DFT results

orthorhombic Ba₂InGaO₅ (Imma, no. 74) was studied in r2SCAN, where its average on-site harmonic force constant for barium equals 106 N/m, its average on-site harmonic force constant for indium equals 255 N/m, its average on-site harmonic force constant for gallium equals 371 N/m and its average on-site harmonic force constant for oxygen equals 160 N/m.
Within r2SCAN, tetragonal Fe₆GaGe (P4/mmm, no. 123) is found to have an average on-site harmonic force constant for iron of 157 N/m, an average on-site harmonic force constant for gallium of 162 N/m and an average on-site harmonic force constant for germanium of 158 N/m.
Within r2SCAN, trigonal BaBiPtO₆ (P312, no. 149) is found to have an average on-site harmonic force constant for barium of 69 N/m, an average on-site harmonic force constant for bismuth of 331 N/m, an average on-site harmonic force constant for platinum of 656 N/m and an average on-site harmonic force constant for oxygen of 172 N/m.
sulvanite-type Cu₃VTe₄ was studied in r²SCAN+rVV10, where its average on-site harmonic force constant for copper equals 95 N/m, its average on-site harmonic force constant for vanadium equals 221 N/m and its average on-site harmonic force constant for tellurium equals 142 N/m.
Within r2SCAN, Na5SnP3 (P21/c) is found to have an average on-site harmonic force constant for sodium of 33 N/m, an average on-site harmonic force constant for tin of 172 N/m and an average on-site harmonic force constant for phosphorus of 93 N/m.
Within r²SCAN+rVV10, monoclinic AgCuSb₂Se₄ (C2, no. 5) is found to have an average on-site harmonic force constant for silver of 47 N/m, an average on-site harmonic force constant for copper of 55 N/m, an average on-site harmonic force constant for antimony of 90 N/m and an average on-site harmonic force constant for selenium of 90 N/m.
Within r2SCAN, monoclinic ordered BeSiAs₁.₅P₀.₅ (C2, no. 5) is found to have an average on-site harmonic force constant for beryllium of 136 N/m, an average on-site harmonic force constant for silicon of 235 N/m, an average on-site harmonic force constant for arsenic of 202 N/m and an average on-site harmonic force constant for phosphorus of 213 N/m.
orthorhombic Ba₂SiN₂ (Cmce, no. 64) was studied in r2SCAN, where its average on-site harmonic force constant for barium equals 77 N/m, its average on-site harmonic force constant for silicon equals 299 N/m and its average on-site harmonic force constant for nitrogen equals 166 N/m.
Li2SeO4·H2O (P21) was studied in r2SCAN, where its average on-site harmonic force constant for lithium equals 77 N/m, its average on-site harmonic force constant for hydrogen equals 278 N/m, its average on-site harmonic force constant for selenium equals 994 N/m and its average on-site harmonic force constant for oxygen equals 336 N/m.
BaHf(BO3)2 (R-3c) was studied in r2SCAN, where its average on-site harmonic force constant for barium equals 81 N/m, its average on-site harmonic force constant for hafnium equals 406 N/m, its average on-site harmonic force constant for boron equals 626 N/m and its average on-site harmonic force constant for oxygen equals 329 N/m.
monoclinic BaTh(PO₄)₂ (C2/c, no. 15) was studied in r2SCAN, where its average on-site harmonic force constant for barium equals 60 N/m, its average on-site harmonic force constant for thorium equals 300 N/m, its average on-site harmonic force constant for phosphorus equals 1007 N/m and its average on-site harmonic force constant for oxygen equals 321 N/m.
Within r2SCAN, rhombohedral ZnMnSeS (R3m, no. 160) is found to have an average on-site harmonic force constant for zinc of 103 N/m, an average on-site harmonic force constant for manganese of 107 N/m, an average on-site harmonic force constant for selenium of 134 N/m and an average on-site harmonic force constant for sulfur of 130 N/m.